Q: What does r2SCAN+rVV10 give for Sr₈As₅Te (space group #82)?
A: The mean Sr Bader volume is 20.5 Å3, the mean As Bader volume is 43.4 Å3 and the mean Te Bader volume is 47.1 Å3.

Task: estimate the r2SCAN result for Ni9Pt2Cu (space group P4/mmm).
Answer: mean Ni Bader volume 10.5 Å3, mean Pt Bader volume 16.5 Å3 and mean Cu Bader volume 10.7 Å3